| formula | space group | theory | result |
|---|---|---|---|
| orthorhombic perovskite sodium magnesium fluoride | - | PBE+D3 | cell volume 236.8 Å³; number of formula units Z 4 |
| Na2AgAuSe2 | P-6m2, no. 187 | MACE-MPA-0 (machine-learned potential) | cell volume (6 atoms) 145.8 Å³ |
| NiSi2 | Fm-3m | PBEsol | cell volume 156.7 Å³; number of formula units Z 4 |
| alpha-manganese dioxide | - | r2SCAN+U | cell volume 270.2 Å³; number of formula units Z 8; volume per atom 11.26 Å³ |
| HgWO4 (mercury(II) tungstate) | C2/c, no. 15 | HSE06 | cell volume 336.0 Å³; number of atoms in the cell 24; volume per atom 14.00 Å³ |
| defect chalcopyrite mercury gallium telluride | - | PBE | cell volume 472.2 Å³; number of formula units Z 2 |
| Ni8GeSi7 | R3 | PBEsol | cell volume (hexagonal axes) 544.9 Å³; number of atoms in the cell 48 |
| Ba2GaSbO6 | Fm-3m | WC | cell volume (40 atoms) 532.7 Å³; volume per atom 13.32 Å³ |
| Ga3AsSb2 | I-4m2 | PET-OMat-S (machine-learned potential) | cell volume (12 atoms) 334.7 Å³; volume per atom 27.89 Å³ |
| Sr3Cr2O8 | R-3m, no. 166 | r2SCAN+U | cell volume (hexagonal axes) 539.8 Å³; number of atoms in the cell 39 |
| kesterite Cu2ZnSnSe4 | I-4 | PET-OMAD-S+D3(BJ) (machine-learned potential) | cell volume (16 atoms) 349.7 Å³ |
| MgGa2SiO6 | P-6m2, no. 187 | PBEsol | cell volume (10 atoms) 100.4 Å³; volume per atom 10.04 Å³ |
| 4H-Ag | P63/mmc | EAM (force field) | cell volume (4 atoms) 68.64 Å³ |
| TiTaCu2 | Pmmm, no. 47 | vdW-DF2 | cell volume 62.49 Å³; number of formula units Z 1; volume per atom 15.62 Å³ |
| W6Mo | R-3, no. 148 | r2SCAN | cell volume (hexagonal axes, Z = 3) 333.3 Å³ |
| InB3P3Sb | P3m1 | r2SCAN+rVV10 | cell volume (Z = 1) 129.3 Å³ |
| SnHfSiO6 | P2, no. 3 | LDA | cell volume (Z = 1) 176.6 Å³ |
| Hf2VPb | P4/mmm | PBEsol | cell volume (Z = 1) 78.51 Å³; volume per atom 19.63 Å³ |
| Cd4SeTe3 | Pm, no. 6 | bond-order (force field) | cell volume (8 atoms) 258.6 Å³ |
| ZrOs3B2 | P6/mmm, no. 191 | PBE | cell volume 78.12 Å³; number of formula units Z 1 |
| MgCdZnTe3 | Imm2, no. 44 | PBEsol+D3(BJ) | cell volume (12 atoms) 366.1 Å³ |
| Rh2CuPb | Fm-3m | PBEsol | cell volume 241.8 Å³; number of atoms in the cell 16 |
| Al5N3P2 | R3m, no. 160 | HISS | cell volume (hexagonal axes, Z = 3) 412.9 Å³ |
| MoW2N6 | C222 | r2SCAN | cell volume 372.1 Å³; number of formula units Z 2; volume per atom 20.67 Å³ |
| tetragonal lanthanum vanadate | - | PET-MAD-S 1.6 (machine-learned potential) | cell volume (24 atoms) 364.1 Å³ |
| YTaF8 | I212121, no. 24 | r2SCAN+rVV10 | cell volume 500.4 Å³; number of atoms in the cell 40 |
| B2 TiRu | Pm-3m, no. 221 | MACE-MPA-0 (machine-learned potential) | cell volume 29.13 Å³; number of formula units Z 1; volume per atom 14.56 Å³ |
| LaTi3NbN5 | Cmc21, no. 36 | r2SCAN | cell volume 501.6 Å³; number of atoms in the cell 40 |
| SmAgPb | Cmc21, no. 36 | PBEsol | cell volume 305.1 Å³; number of formula units Z 4; volume per atom 25.42 Å³ |
| Li2TaNbO6 | Fm-3m, no. 225 | SevenNet-l3i5 (machine-learned potential) | cell volume 501.9 Å³; number of formula units Z 4 |
| YScVAsO8 | I-4m2 | LDA+U | cell volume (Z = 2) 290.6 Å³ |
| ZrCo3B2 | P6/mmm | r2SCAN | cell volume (Z = 1) 60.90 Å³ |